First-principles data

C4H10 (space group P2_1/c), (001) plane strained biaxially by -1.2% | HSE06+D3 (remark: doubtful: two programs disagree under rVV10) | cell volume per atom: 8 Å3/atom
Ba3SrTc2N6 (space group P-3m1) | r²SCAN | distance to the convex hull: 8 meV/atom | cohesive energy of the solid: 4.93 eV atom⁻¹ | ρ: 5.03 g/cm3
Mg2Cd2TeSe3 (space group C2), Mg-site Li (LiMg) | r²SCAN+rVV10 with HSE06 band edges (remark: further charges may be stable) | emission bandwidth at 300 K for electron capture by a center of charge 0: 0.38 eV
C18H18ClFeN (space group P-1) | HSE | calculated Eg: 4.0 eV
V3W3Al2 (space group Pmm2) | r²SCAN | 3d-projected electron count per V site in the occupied bands: 3.9 | centroid of the occupied V 3d PDOS (EF = 0): -1.39 eV | 5d-projected electron count per W site in the occupied bands: 5.1 | centroid of the occupied W 5d PDOS (EF = 0): -2.33 eV | 3p-projected electron count per Al site in the occupied bands: 2.5 | centroid of the occupied Al 3p PDOS (EF = 0): -2.92 eV
TiSnO4 (space group I4_1md), Ti-site Nb (NbTi) | HSE (remark: further charges may be stable) | (1+/0) defect level above the top of the valence band: 3.08 eV | (1+/0) defect level below the bottom of the conduction band: 0.36 eV
ordered WSe1.2Te0.8 (space group P-3m1), keeping the Pt5Se6Te4 lattice | r²SCAN | electronic DOS in a window of about ±0.4 eV centered on the Fermi energy: 0.880 states/eV per atom
La6Sb3P2Se (space group C2/m) | r²SCAN+rVV10 | C11: 150 GPa | C12: 24.4 GPa | C13: 26.1 GPa | C22: 115 GPa | C23: 60.9 GPa | C33: 112 GPa
FeSi-type PdAl | HSE06 + spin-orbit coupling | undoped Seebeck coefficient at 300 K: 13 μV/K | undoped Seebeck coefficient at 600 K: 26 μV/K | undoped Seebeck coefficient at 900 K: 33 μV/K
Ag3Sn2Si3P6 (space group I-43m) | HSE | calculated Eg (direct): 0.52 eV | calculated electronic band gap Eg with SOC included: 0.47 eV
MgMoRh2 (space group P4/mmm) | r²SCAN | electric field gradient asymmetry η at the rhodium nucleus: 0.00
TiNF (space group Pmmn), at 300 K | r²SCAN+rVV10 | median mean free path of heat-carrying phonons: 29 nm | median phonon group velocity (heat-carrying modes): 4.3 km s⁻¹ | median lifetime of heat-carrying phonons: 6.3 ps
BaV2O5(SeO3) (space group Pnma) | optB86b-vdW | formation energy per atom: -2.3 eV atom⁻¹
P6/mmm La10Si8O3(10-10) on C2/m ZnV2O6(10-1) | r²SCAN+rVV10 (remark: this method failed a lab check: work of separation) | work of separation per unit area: 2.44 J/m²
(010) ordered Si0.5Ge0.5 surface (space group Fmmm), 14.3 Å thick hydrogen-passivated film | r²SCAN+SOC | conduction band minimum below the vacuum level: 3.8 eV
CdHg4SeTe4 (space group R3m), +1.5% biaxial strain in the (11-20) plane | SevenNet-l3i5 (machine-learned potential) | lowest zone-centre optic mode frequency (negative when imaginary): 16.71 cm⁻¹